First-principles data

r²SCAN gives monoclinic MnPdCu4 intermetallic (C2/m) an elastic constant C44 of 92.9 GPa, an elastic constant C55 of 48.4 GPa, an elastic constant C66 of 86.9 GPa, an elastic constant C15 of 15.4 GPa, an elastic constant C25 of 3.6 GPa and an elastic constant C35 of -23.2 GPa. r²SCAN gives orthorhombic CaGe2S4 (Pnma) an elastic constant C11 of 59.7 GPa, an elastic constant C12 of 35.2 GPa, an elastic constant C13 of 31.5 GPa, an elastic constant C22 of 65.6 GPa, an elastic constant C23 of 33.6 GPa and an elastic constant C33 of 88.9 GPa.